Within r2SCAN+rVV10, VAuTe4 in C2/m, #12 is found to have a mean atomic volume of 27 Å³/atom.
Within r2SCAN with HSE06 band edges, a film of ErPt2 on 3C-SiC (110) (remark: this method failed its lab check; 4f levels left out) is found to have an Ec − EF at the interface of 0.58 eV and an EF − Ev at the interface of 1.64 eV.
ZrCa2Na3O6 in C2/m, #12 was studied in r²SCAN, where its net magnetization equals 0.1 μB per atom.
Within r²SCAN, TeSe2O6 in P21/c, #14 is found to have a r2SCAN-calculated gap in the absence of spin-orbit effects of 2.19 eV.